Calculated properties

Formula	Space group	System	Functional	Result	lab value
GaBe3Ni4	Im-3m, cubic	-	DFT-PBEsol	formation energy -0.41 eV/atom	-
ZnSrPF	P4/nmm, tetragonal	Sr_{Zn}, in the growth that favours it most	r²SCAN with HSE06 band edges	formation energy with Fermi level in mid gap 2.46 eV	-
In2MgSc3	P4/mmm, tetragonal	-	PET-OMat-S (machine-learned potential)	lowest optical phonon at the zone centre (negative if imaginary) 77.72 cm⁻¹	-
GdCl4	C2/m, monoclinic	-	r²SCAN+rVV10	formation energy -2.11 eV/atom	-
CdI2-type HfS2	-	at 600 K	r²SCAN+rVV10	median speed (heat carriers along the best direction) 2.5 km/s; median lifetime (heat carriers along the best direction) 11 ps	-
GaTi3C2 MAX phase	-	(10-10) facet, TiGa termination above TiC and, on the other side, TiC termination above TiC	DFT (r2SCAN)	mean surface energy 3.16 J/m²; mean tensile surface stress averaged over directions 0.6 N/m	-
Lu5CSe4	I4/m, tetragonal	-	mBEEF	density of states within about 0.2 eV of the Fermi level 0.406 states/eV per atom	-
FeCr2O4	Fd-3m	-	BEEF-vdW	magnetic moment 0.29 μB/atom	saturation moment per atom 0.11 μB (spinel)